Simulation summary

WMo3P6As2 in Cm, Ge incorporated on the P sublattice (site 2 of 6), 1 in 18 by r2SCAN+D3(BJ) -> substitution energy E_sub 1.13 eV
ZrPd2Si2 in I4/mmm, Ge incorporated on the Si sublattice, 1 in 10 by optPBE-vdW (remark: doubtful: it includes the strain energy of another functional's geometry) -> substitution energy E_sub 0.48 eV